First-principles data

Within r²SCAN, Au$_2$PtAl in P4mm is found to have an interband imaginary permittivity ε″ at 3 eV of 8.8 and an interband imaginary permittivity ε″ at 5 eV of 5.8. Ba2FePdO6 in Fm-3m was studied in r²SCAN+U, where its number of 5p electrons per barium atom in filled states equals 5.9, its mean energy of the filled barium 5p states measured from the valence band edge equals -10.01 eV, its number of 3d electrons per iron atom in filled states equals 5.7, its mean energy of the filled iron 3d states measured from the valence band edge equals -5.51 eV, its number of 4d electrons per palladium atom in filled states equals 7.8 and its mean energy of the filled palladium 4d states measured from the valence band edge equals -4.02 eV.